{"formula": "MoWIrCo", "sg": "P4/mmm", "case": "(1,1) superlattice", "xc": "DFT-r2SCAN", "density of states N(E) averaged over approximately E_F ± 0.4 eV [states/eV per atom]": 0.583}
{"formula": "Pd5Au", "sg": "C2/m", "xc": "rev-vdW-DF2", "density of states N(E) averaged over approximately E_F ± 0.4 eV [states/eV per atom]": 1.587}
{"formula": "BaLaPt8B2", "sg": "P6/mmm", "case": "neutral B vacancy, 36-atom cell", "xc": "BEEF-vdW", "density of states N(E) averaged over approximately E_F ± 0.4 eV [states/eV per atom]": 0.519}
{"formula": "TaHf2S4Te2", "sg": "Cm", "xc": "r2SCAN+rVV10", "density of states N(E) averaged over approximately E_F ± 0.4 eV [states/eV per atom]": 0.502}
{"formula": "VMo2CrN4", "sg": "P-6m2", "xc": "DFT-r2SCAN", "density of states N(E) averaged over approximately E_F ± 0.4 eV [states/eV per atom]": 0.471}
{"formula": "Mo5Cr4", "sg": "I4/mmm", "xc": "r2SCAN+rVV10", "density of states N(E) averaged over approximately E_F ± 0.4 eV [states/eV per atom]": 0.685}
{"formula": "Mo2WCo5Ni4", "sg": "Pmm2", "case": "P = 6 GPa", "xc": "DFT-r2SCAN", "density of states N(E) averaged over approximately E_F ± 0.4 eV [states/eV per atom]": 1.069}
{"formula": "Pb3MnBi2O9", "sg": "P-3m1", "xc": "DFT-PBEsol", "density of states N(E) averaged over approximately E_F ± 0.4 eV [states/eV per atom]": 0.109, "spin polarization P close to the Fermi level [%]": 20.04, "max. atomic spin moment m_s [Bohr magnetons]": 2.626}
{"formula": "Mg3VRh4", "sg": "R-3m", "case": "Fe substitutional on Rh (next to 7 Mg, 6 Rh and 1 V), 1 in every 16 substituted", "xc": "r2SCAN+rVV10", "density of states N(E) averaged over approximately E_F ± 0.4 eV [states/eV per atom]": 0.460}
{"formula": "Nb2W3MoC6", "sg": "Pmm2", "case": "neutral C-site vacancy (site 3 of 6), 48-site supercell", "xc": "r2SCAN+SOC", "density of states N(E) averaged over approximately E_F ± 0.4 eV [states/eV per atom]": 0.408}
{"formula": "CoTe", "sg": "I-4m2", "xc": "PBEsol+SOC", "density of states N(E) averaged over approximately E_F ± 0.4 eV [states/eV per atom]": 1.197}
{"formula": "Pd3PtNi6", "sg": "Cm", "case": "Cm order with 36% unlike pairs", "xc": "DFT-HSE06", "density of states N(E) averaged over approximately E_F ± 0.4 eV [states/eV per atom]": 0.280, "spin polarization P close to the Fermi level [%]": -22.82, "max. atomic spin moment m_s [Bohr magnetons]": 1.306}
{"formula": "InNi4", "sg": "Immm", "case": "ferromagnetic (110) planes stacked antiferromagnetically", "xc": "DFT-r2SCAN", "density of states N(E) averaged over approximately E_F ± 0.4 eV [states/eV per atom]": 1.125, "max. atomic spin moment m_s [Bohr magnetons]": 0.458, "energy with respect to the ferromagnetically initialized state [meV per Ni atom]": 33.43}
{"formula": "HfCu4Al", "sg": "F-43m", "xc": "OFR2", "density of states N(E) averaged over approximately E_F ± 0.4 eV [states/eV per atom]": 0.442}
{"formula": "Ir3Fe", "sg": "Cmcm", "xc": "DFT-HSE06", "density of states N(E) averaged over approximately E_F ± 0.4 eV [states/eV per atom]": 0.492, "max. atomic spin moment m_s [Bohr magnetons]": 3.562}
{"formula": "Sc3Co2Ga", "sg": "P4/mmm", "case": "ferromagnetic (100) planes stacked antiferromagnetically", "xc": "BEEF-vdW", "density of states N(E) averaged over approximately E_F ± 0.4 eV [states/eV per atom]": 0.628, "max. atomic spin moment m_s [Bohr magnetons]": 0.461, "relative energy (reference: run with ferromagnetic initial moments) [meV per Co atom]": 30.63}
{"formula": "WMoRu4Ir2", "sg": "Amm2", "case": "neutral Ru-on-Ir antisite, 32-site supercell", "xc": "DFT-HSE06", "density of states N(E) averaged over approximately E_F ± 0.4 eV [states/eV per atom]": 0.464}
{"formula": "MoW2S8", "sg": "P-3m1", "xc": "rev-vdW-DF2", "density of states N(E) averaged over approximately E_F ± 0.4 eV [states/eV per atom]": 0.482}
{"formula": "V15Pt", "sg": "Pm-3m", "case": "neutral Pt-on-V antisite (site 1 of 4), 32-atom cell", "xc": "DFT-r2SCAN", "density of states N(E) averaged over approximately E_F ± 0.4 eV [states/eV per atom]": 1.174}
{"formula": "Mg2CeSi2", "sg": "P4/mmm", "xc": "DFT-HSE06", "density of states N(E) averaged over approximately E_F ± 0.4 eV [states/eV per atom]": 0.265, "spin polarization P close to the Fermi level [%]": 1.69, "max. atomic spin moment m_s [Bohr magnetons]": 0.982}
{"formula": "YNiAl4", "sg": "P2_1/m", "case": "neutral Y-site vacancy, 24-site supercell", "xc": "DFT-PBEsol", "density of states N(E) averaged over approximately E_F ± 0.4 eV [states/eV per atom]": 0.344}
{"formula": "Au4CuInSn6", "sg": "R3", "case": "Pt substitutional on Au (site 1 of 4), 1 in every 8 substituted", "xc": "SOGGA11", "density of states N(E) averaged over approximately E_F ± 0.4 eV [states/eV per atom]": 0.379}
{"formula": "In4BSb5", "sg": "Cm", "case": "Cd substitutional on In (site 1 of 2), 1 in every 12 substituted", "xc": "DFT-HSE06", "density of states N(E) averaged over approximately E_F ± 0.4 eV [states/eV per atom]": 0.165}
{"formula": "Pt2Bi3Te", "sg": "P-3", "case": "Pb substitutional on Pt (next to 6 Bi), 1 in every 12 substituted", "xc": "r2SCAN+SOC", "density of states N(E) averaged over approximately E_F ± 0.4 eV [states/eV per atom]": 0.422}